P2 Se3 Sn6 Te1 (No. 12), 119Sn Mössbauer spectrum
functional: r²SCAN+rVV10
mean isomer shift against CaSnO3 or SnO2: 3.17 mm/s

Rh2 Sn1 Sr6 (No. 71), 119Sn Mössbauer spectrum
functional: r2SCAN
mean isomer shift against CaSnO3 or SnO2: 1.95 mm/s

CaRh2Sn2 (P4/nmm), 119Sn Mössbauer spectrum
functional: r2SCAN
mean isomer shift against CaSnO3 or SnO2: 1.68 mm/s

BaNiAuSn2 (P4/nmm), 119Sn Mössbauer spectrum
functional: r2SCAN
mean isomer shift against CaSnO3 or SnO2: 1.97 mm/s

Au4 Sn6 Sr1 (No. 121), 119Sn Mössbauer spectrum
functional: r2SCAN
mean isomer shift against CaSnO3 or SnO2: 2.38 mm/s

Mg1 Sn1 Yb1 (No. 189), 119Sn Mössbauer spectrum
functional: r2SCAN
mean isomer shift against CaSnO3 or SnO2: 1.78 mm/s

Ag1 S1 Se3 Sn2 (No. 166), 119Sn Mössbauer spectrum
functional: r²SCAN+rVV10
mean isomer shift against CaSnO3 or SnO2: 2.12 mm/s

Pt12 Sn3 W1 (No. 123), 119Sn Mössbauer spectrum
functional: r2SCAN
mean isomer shift against CaSnO3 or SnO2: 1.37 mm/s